Simulation summary

## As1 Cs2 P1 Sr2 (space group P4mm, #99)
r2SCAN+rVV10 results
energy above the convex hull: 1 meV/atom
cohesive energy (E_coh): 2.98 eV/atom
density: 3.85 g/cm³